Simulation summary

Zn₄CuMn₃ (#229) / LDA / net moment per formula unit: 0.00 μB
VCaO₂ (#166) / PBEsol+SOC (remark: not the ground state) / net moment per formula unit: 2.76 μB
NpLiCsSe₃ (#63) / r2SCAN+rVV10 / net moment per formula unit: 3.0 μB
VK₂CS (#187) / r2SCAN (remark: another spin order may be lower) / net moment per formula unit: 1.60 μB
VPd3 (R-3m) / BLYP (remark: another spin order may be lower) / net moment per formula unit: 1.37 μB
CrBiTeO₆ (#163) / r2SCAN+U / net moment per formula unit: 0.00 μB
W4Mo4CoNi (P1) / r2SCAN (remark: another spin order may be lower) / net moment per formula unit: 2.06 μB
Rh₂Zr₅ (#15) / r2SCAN / net moment per formula unit: 0.00 μB